triclinic Ba₃Cr₄Sb(PO₄)₈ [P1, #1] | r2SCAN+U | unit-cell volume (48 atoms) 635.5 Å³
rhombohedral Fe₃Ge₂ [R3̄m, #166] | DFT-PBE | cell volume (hexagonal axes) 406.2 Å³ | number of formula units Z 6
hexagonal Zr₄Zn₃ [P6/mmm, #191] | DFT (r2SCAN) | conventional cell volume (Z = 1) 131.9 Å³
orthorhombic Ba₄Cu₄P₂SbAs [Imm2, #44] | PET-MAD-S 1.6 (machine-learned potential) | unit cell volume 606.4 Å³ | number of formula units Z 2 | volume per atom 25.27 Å³
monoclinic In₂AlPSb₂ [Cm, #8] | SevenNet-0 (machine-learned potential) | cell volume 370.2 Å³ | number of atoms in the cell 12
trigonal Au₅CuSn₆ [P3̄m1, #164] | PET-OMAD-S (machine-learned potential) | unit cell volume 261.0 Å³ | number of atoms in the cell 12
Sr3Al2Si3 [Cmcm] | DFT (r2SCAN) | cell volume V (Z = 4) 823.7 Å³ | volume per atom 25.74 Å³
tetragonal IrAlO₄ [I4₁md, #109] | SevenNet-0 (machine-learned potential) | unit cell volume (Z = 4) 243.2 Å³ | volume per atom 10.13 Å³
HfZr3Si4 [Pmmn] | PET-OMAD-S (machine-learned potential) | volume of the conventional unit cell (16 atoms) 280.6 Å³ | volume per atom 17.54 Å³
rhombohedral Ga₂Al₃BN₆ [R3, #146] | PET-OMat-S (machine-learned potential) | cell volume V (hexagonal axes, 36 atoms) 363.0 Å³ | volume per atom 10.08 Å³
tetragonal Lu₂Ru [I4/mmm, #139] | DFT-PBEsol | conventional cell volume (Z = 2) 132.6 Å³ | volume per atom 22.10 Å³
C14H14Cl2N2OZn [P-1] | rVV10 | unit-cell volume (68 atoms) 718.8 Å³